Simulation summary

1. La₂OSe₂ [P2₁/c]: HSE06 hybrid DFT calculated least direct gap 3.02 eV, calculated band gap with spin-orbit coupling 2.91 eV
2. RaTl₂S₂ [R3̄m]: r2SCAN+rVV10 calculated least direct gap 2.00 eV, calculated band gap with spin-orbit coupling 1.76 eV
3. Bi₂CaO₄ [Imma]: r2SCAN meta-GGA calculated least direct gap 2.09 eV, calculated band gap with spin-orbit coupling 1.49 eV
4. HfCu₂SeS₂ [C2/m]: HSE06 hybrid DFT calculated least direct gap 1.30 eV, calculated band gap with spin-orbit coupling 1.14 eV, calculated least direct gap with spin-orbit coupling 1.30 eV
5. SnBi₂Te₄ [R3̄m]: HSE06 hybrid DFT calculated least direct gap 0.84 eV, calculated band gap with spin-orbit coupling 0.00 eV
6. ThBaRb₂Se₄ [P2/m]: HSE06 hybrid DFT calculated least direct gap 2.71 eV, calculated band gap with spin-orbit coupling 2.63 eV, calculated least direct gap with spin-orbit coupling 2.63 eV
7. VSrO₃ [I4/mcm]: GW (G0W0 from HSE06) calculated least direct gap 1.42 eV, quasiparticle weight at valence top 0.73, quasiparticle weight at conduction bottom 0.75
8. La₃SbO₇ [Cmcm]: HSE06 hybrid DFT calculated least direct gap 4.97 eV
9. SnAgF₆ [P1̄]: HSE06 hybrid DFT calculated least direct gap 2.97 eV
10. Nb₂YbBa₃O₉ [P3̄m1]: HSE06 hybrid DFT calculated least direct gap 0.53 eV
11. AuSbSe [Pca2₁]: HSE06 hybrid DFT calculated least direct gap 0.87 eV, calculated band gap with spin-orbit coupling 0.57 eV, calculated least direct gap with spin-orbit coupling 0.81 eV
12. NH₈Cl₅ [I4₁/a]: HSE06 hybrid DFT calculated least direct gap 7.08 eV, calculated band gap with spin-orbit coupling 6.95 eV
13. cesium hexabromouranate(V) [R3̄m]: HSE06 hybrid DFT calculated least direct gap 2.77 eV
14. ReNdLi₂N₄ [Pmn2₁]: HSE06 hybrid DFT (remark: 4f levels left out) calculated least direct gap 3.23 eV, calculated band gap with spin-orbit coupling 3.21 eV, calculated least direct gap with spin-orbit coupling 3.21 eV
15. IrAcF₇ [P2₁]: HSE06 hybrid DFT calculated least direct gap 2.24 eV
16. RhNa₂K₃F₉ [C2/m]: HSE06 hybrid DFT calculated least direct gap 1.69 eV
17. VAuO₄ [P4/n]: r2SCAN meta-GGA calculated least direct gap 2.32 eV
18. scheelite-type silver(I) perrhenate: GW (G0W0 from r2SCAN) calculated least direct gap 4.28 eV, quasiparticle weight at valence top 0.74, quasiparticle weight at conduction bottom 0.79, calculated band gap with spin-orbit coupling 4.06 eV, calculated least direct gap with spin-orbit coupling 4.19 eV
19. C₈H₁₇Cl₄N₃O₄Sn [Ima2]: r2SCAN+rVV10 calculated least direct gap 4.10 eV, calculated band gap with spin-orbit coupling 4.09 eV
20. Li2TlMgSbSe4 [P63mc]: HSE06 hybrid DFT calculated least direct gap 1.07 eV
21. PtNa₂H₈ [C2/m]: HSE06 hybrid DFT calculated least direct gap 5.69 eV, calculated band gap with spin-orbit coupling 5.35 eV, calculated least direct gap with spin-orbit coupling 5.57 eV
22. parawollastonite (monocalcium silicate): r2SCAN meta-GGA calculated least direct gap 5.64 eV
23. altaite (lead monotelluride): HSE06 hybrid DFT calculated least direct gap 1.15 eV, calculated band gap with spin-orbit coupling 0.19 eV [expt.: smallest direct gap 0.32 eV (rocksalt, 300 K, direct), band gap 0.3 eV (298 K)]
24. Rb2TmInI6 [R-3]: HSE06 hybrid DFT (remark: 4f levels left out) calculated least direct gap 3.26 eV, calculated band gap with spin-orbit coupling 3.13 eV, calculated least direct gap with spin-orbit coupling 3.14 eV